formula	symmetry	functional	heat capacity at constant pressure at 300 K by r2SCAN [J/(mol K)]
hafnium zirconium carbide Hf<sub>2</sub>ZrC<sub>3</sub>	P-3m1	r²SCAN, quasi-harmonic to first order, at constant pressure, with the electrons' part, if any	114.6